Simulation summary

PBEsol predicts that Zr<sub>2</sub>GeSi<sub>3</sub>O<sub>12</sub> (space group P2) has a conventional cell volume of 270.7 Å³ and a number of atoms in the cell of 18. r2SCAN+rVV10 gives AlLiPo<sub>2</sub> (space group I-42d) a volume of the conventional unit cell (16 atoms) of 520.6 Å³. r2SCAN+rVV10 predicts that SnC (tin carbide) (space group P-1) has a unit-cell volume of 1477 Å³, a number of formula units Z of 40 and a volume per atom of 18.46 Å³. r2SCAN gives La<sub>3</sub>BaGeN<sub>2</sub> (space group Cmcm) a unit-cell volume of 710.1 Å³ and a number of atoms in the cell of 28.